Simulation summary

* Cu6Ni6Sr (space group Immm): r²SCAN principal EFG component Vzz at the Sr site 0.96 ×10²¹ V/m², asymmetry parameter η of the Sr EFG tensor 0.85, unsigned quadrupole coupling constant (QCC) of Sr 7.09 MHz, highest nuclear quadrupole resonance frequency of strontium 1.11 MHz
* YbKP2O7 (space group P21/c): r²SCAN principal EFG component Vzz at the K site -1.36 ×10²¹ V/m², asymmetry parameter η of the K EFG tensor 0.75, unsigned quadrupole coupling constant (QCC) of K 1.98 MHz, highest nuclear quadrupole resonance frequency of potassium 1.08 MHz
* CuBiCaSe3 (space group P21/m): r²SCAN+rVV10 principal EFG component Vzz at the Ca site -0.64 ×10²¹ V/m², asymmetry parameter η of the Ca EFG tensor 0.95, unsigned quadrupole coupling constant (QCC) of Ca 0.629 MHz, highest nuclear quadrupole resonance frequency of calcium 0.122 MHz, principal EFG component Vzz at the Bi site -13.2 ×10²¹ V/m², asymmetry parameter η of the Bi EFG tensor 0.40
* MnAs2F12 (space group P-1): r²SCAN+U+rVV10 principal EFG component Vzz at the Mn site -0.98 ×10²¹ V/m², asymmetry parameter η of the Mn EFG tensor 0.73, unsigned quadrupole coupling constant (QCC) of Mn 7.85 MHz, highest nuclear quadrupole resonance frequency of manganese 2.17 MHz, principal EFG component Vzz at the As site 3.04 ×10²¹ V/m², asymmetry parameter η of the As EFG tensor 0.23
* TaTe2Br6 (space group P-1): r²SCAN+rVV10 principal EFG component Vzz at the Ta site -6.11 ×10²¹ V/m², asymmetry parameter η of the Ta EFG tensor 0.22, unsigned quadrupole coupling constant (QCC) of Ta 468 MHz, highest nuclear quadrupole resonance frequency of tantalum 99.9 MHz
* Cs2ZnPb (space group Cmcm): r²SCAN principal EFG component Vzz at the Cs site -2.85 ×10²¹ V/m², asymmetry parameter η of the Cs EFG tensor 0.04, unsigned quadrupole coupling constant (QCC) of Cs 0.236 MHz, highest nuclear quadrupole resonance frequency of cesium 0.051 MHz, principal EFG component Vzz at the Zn site -11.7 ×10²¹ V/m², asymmetry parameter η of the Zn EFG tensor 0.41
* Sr2RuIrIn4 (space group Amm2): r²SCAN principal EFG component Vzz at the Ru site -5.83 ×10²¹ V/m², unsigned quadrupole coupling constant (QCC) of Ru 64.8 MHz, highest nuclear quadrupole resonance frequency of ruthenium 19.4 MHz
* Al2AuIr2FeTi2 (space group P-4m2): r²SCAN principal EFG component Vzz at the Al site -0.49 ×10²¹ V/m², asymmetry parameter η of the Al EFG tensor 0.11, unsigned quadrupole coupling constant (QCC) of Al 1.75 MHz, highest nuclear quadrupole resonance frequency of aluminum 0.523 MHz
* Ba2PuO10P2 (space group C2/m): r²SCAN+U principal EFG component Vzz at the Ba site 8.45 ×10²¹ V/m², asymmetry parameter η of the Ba EFG tensor 0.25, unsigned quadrupole coupling constant (QCC) of Ba 48.2 MHz, highest nuclear quadrupole resonance frequency of barium 24.4 MHz, principal EFG component Vzz at the P site -2.58 ×10²¹ V/m², asymmetry parameter η of the P EFG tensor 0.84
* InVSc2C (space group P4/mmm): r²SCAN principal EFG component Vzz at the Sc site -7.90 ×10²¹ V/m², asymmetry parameter η of the Sc EFG tensor 0.18, unsigned quadrupole coupling constant (QCC) of Sc 42.0 MHz, highest nuclear quadrupole resonance frequency of scandium 8.98 MHz, principal EFG component Vzz at the V site -13.4 ×10²¹ V/m², asymmetry parameter η of the V EFG tensor 0.00
* Cu3Li2SbO8 (space group R-3): r²SCAN principal EFG component Vzz at the Li site 0.106 ×10²¹ V/m², asymmetry parameter η of the Li EFG tensor 0.00, unsigned quadrupole coupling constant (QCC) of Li 0.102 MHz, highest nuclear quadrupole resonance frequency of lithium 0.051 MHz, principal EFG component Vzz at the Cu site -16.8 ×10²¹ V/m², asymmetry parameter η of the Cu EFG tensor 0.03
* Na3Ce2YS6 (space group C2/m): r²SCAN principal EFG component Vzz at the Y site 1.37 ×10²¹ V/m², asymmetry parameter η of the Y EFG tensor 0.25
* CdRaOSe (space group P63mc): r²SCAN+rVV10 principal EFG component Vzz at the Ra site 28.8 ×10²¹ V/m², asymmetry parameter η of the Ra EFG tensor 0.00, principal EFG component Vzz at the Cd site -10.4 ×10²¹ V/m², asymmetry parameter η of the Cd EFG tensor 0.00, principal EFG component Vzz at the O site 6.99 ×10²¹ V/m², asymmetry parameter η of the O EFG tensor 0.00
* Ga3NiTi4 (space group Pmm2): r²SCAN principal EFG component Vzz at the Ni site 3.16 ×10²¹ V/m², asymmetry parameter η of the Ni EFG tensor 0.13, unsigned quadrupole coupling constant (QCC) of Ni 12.4 MHz, highest nuclear quadrupole resonance frequency of nickel 6.21 MHz
* VRhSi (space group Pnma): r²SCAN principal EFG component Vzz at the V site 1.97 ×10²¹ V/m², asymmetry parameter η of the V EFG tensor 0.68, unsigned quadrupole coupling constant (QCC) of V 2.48 MHz, highest nuclear quadrupole resonance frequency of vanadium 0.506 MHz, principal EFG component Vzz at the Rh site 0.50 ×10²¹ V/m², asymmetry parameter η of the Rh EFG tensor 0.01
* ZnMnGa4Se8 (space group C2): r²SCAN+rVV10 principal EFG component Vzz at the Zn site 0.75 ×10²¹ V/m², asymmetry parameter η of the Zn EFG tensor 0.26, unsigned quadrupole coupling constant (QCC) of Zn 2.21 MHz, highest nuclear quadrupole resonance frequency of zinc 0.655 MHz, principal EFG component Vzz at the Mn site 0.54 ×10²¹ V/m², asymmetry parameter η of the Mn EFG tensor 0.54
* IrPdZn5 (space group P4/mmm): r²SCAN principal EFG component Vzz at the Pd site 2.80 ×10²¹ V/m², asymmetry parameter η of the Pd EFG tensor 0.00, unsigned quadrupole coupling constant (QCC) of Pd 44.7 MHz, highest nuclear quadrupole resonance frequency of palladium 13.4 MHz
* BiSc6As3P2 (space group C2/m): r²SCAN principal EFG component Vzz at the Bi site -9.38 ×10²¹ V/m², asymmetry parameter η of the Bi EFG tensor 0.82, unsigned quadrupole coupling constant (QCC) of Bi 95.7 MHz, highest nuclear quadrupole resonance frequency of bismuth 15.1 MHz, principal EFG component Vzz at the P site -0.39 ×10²¹ V/m², asymmetry parameter η of the P EFG tensor 0.16
* TbCoH6 (space group R-3m): r²SCAN principal EFG component Vzz at the Co site -0.82 ×10²¹ V/m², asymmetry parameter η of the Co EFG tensor 0.00, unsigned quadrupole coupling constant (QCC) of Co 8.30 MHz, highest nuclear quadrupole resonance frequency of cobalt 1.78 MHz, principal EFG component Vzz at the H site 1.10 ×10²¹ V/m², asymmetry parameter η of the H EFG tensor 0.38
* InTi5 (space group Cmmm): r²SCAN principal EFG component Vzz at the In site 4.34 ×10²¹ V/m², asymmetry parameter η of the In EFG tensor 0.14, unsigned quadrupole coupling constant (QCC) of In 81.0 MHz, highest nuclear quadrupole resonance frequency of indium 13.5 MHz
* InRhNiTi (space group I-4m2): r²SCAN principal EFG component Vzz at the Ti site 0.13 ×10²¹ V/m², asymmetry parameter η of the Ti EFG tensor 0.00, unsigned quadrupole coupling constant (QCC) of Ti 0.784 MHz, highest nuclear quadrupole resonance frequency of titanium 0.168 MHz, principal EFG component Vzz at the Ni site -4.17 ×10²¹ V/m², asymmetry parameter η of the Ni EFG tensor 0.00
* MoTaRbO6 (space group Imma): r²SCAN principal EFG component Vzz at the Rb site -0.25 ×10²¹ V/m², asymmetry parameter η of the Rb EFG tensor 0.84, unsigned quadrupole coupling constant (QCC) of Rb 0.802 MHz, highest nuclear quadrupole resonance frequency of rubidium 0.446 MHz, principal EFG component Vzz at the Ta site -13.2 ×10²¹ V/m², asymmetry parameter η of the Ta EFG tensor 0.55
* In12CoLa4 (space group Im-3m): r²SCAN principal EFG component Vzz at the La site 4.99 ×10²¹ V/m², asymmetry parameter η of the La EFG tensor 0.05, unsigned quadrupole coupling constant (QCC) of La 24.8 MHz, highest nuclear quadrupole resonance frequency of lanthanum 5.32 MHz, principal EFG component Vzz at the Co site -1.08 ×10²¹ V/m², asymmetry parameter η of the Co EFG tensor 0.98
* La2ZnTiO6 (space group P21/c): r²SCAN principal EFG component Vzz at the La site -11.2 ×10²¹ V/m², asymmetry parameter η of the La EFG tensor 0.38, unsigned quadrupole coupling constant (QCC) of La 55.8 MHz, highest nuclear quadrupole resonance frequency of lanthanum 11.8 MHz, principal EFG component Vzz at the Zn site 0.41 ×10²¹ V/m², asymmetry parameter η of the Zn EFG tensor 0.37
* Cu3FrSeS (space group P3m1): r²SCAN+rVV10 principal EFG component Vzz at the Fr site -0.98 ×10²¹ V/m², asymmetry parameter η of the Fr EFG tensor 0.00, principal EFG component Vzz at the Cu site -7.87 ×10²¹ V/m², asymmetry parameter η of the Cu EFG tensor 0.02, unsigned quadrupole coupling constant (QCC) of Cu 41.9 MHz, highest nuclear quadrupole resonance frequency of copper 20.9 MHz
* RhFeP6 (space group C2/m): r²SCAN principal EFG component Vzz at the Fe site 5.78 ×10²¹ V/m², asymmetry parameter η of the Fe EFG tensor 0.35, principal EFG component Vzz at the Rh site 3.05 ×10²¹ V/m², asymmetry parameter η of the Rh EFG tensor 0.53
* IrY2Si2 (space group P4/mbm): r²SCAN principal EFG component Vzz at the Y site -1.40 ×10²¹ V/m², principal EFG component Vzz at the Si site 2.11 ×10²¹ V/m², asymmetry parameter η of the Si EFG tensor 0.99
* TlRbAs2O6 (space group C2/c): r²SCAN principal EFG component Vzz at the Rb site 3.34 ×10²¹ V/m², asymmetry parameter η of the Rb EFG tensor 0.51, unsigned quadrupole coupling constant (QCC) of Rb 10.8 MHz, highest nuclear quadrupole resonance frequency of rubidium 5.62 MHz, principal EFG component Vzz at the Tl site -2.64 ×10²¹ V/m², asymmetry parameter η of the Tl EFG tensor 0.02
* Tl2ScPaSe4 (space group P2/m): r²SCAN+rVV10 principal EFG component Vzz at the Sc site 0.23 ×10²¹ V/m², asymmetry parameter η of the Sc EFG tensor 0.87, unsigned quadrupole coupling constant (QCC) of Sc 1.24 MHz, highest nuclear quadrupole resonance frequency of scandium 0.245 MHz
* Y4SiPS2 (space group P2/m): r²SCAN principal EFG component Vzz at the Si site -0.20 ×10²¹ V/m², asymmetry parameter η of the Si EFG tensor 0.59, principal EFG component Vzz at the P site 0.80 ×10²¹ V/m², asymmetry parameter η of the P EFG tensor 0.43
* Li3SrCrN3 (space group R-3): r²SCAN principal EFG component Vzz at the Li site -0.11 ×10²¹ V/m², asymmetry parameter η of the Li EFG tensor 0.82, unsigned quadrupole coupling constant (QCC) of Li 0.106 MHz, highest nuclear quadrupole resonance frequency of lithium 0.059 MHz, principal EFG component Vzz at the Sr site -5.84 ×10²¹ V/m², asymmetry parameter η of the Sr EFG tensor 0.01
* ZnZr2Y (space group Immm): r²SCAN principal EFG component Vzz at the Y site -7.06 ×10²¹ V/m², asymmetry parameter η of the Y EFG tensor 0.84, principal EFG component Vzz at the Zr site -5.83 ×10²¹ V/m², asymmetry parameter η of the Zr EFG tensor 0.98, unsigned quadrupole coupling constant (QCC) of Zr 24.8 MHz, highest nuclear quadrupole resonance frequency of zirconium 6.59 MHz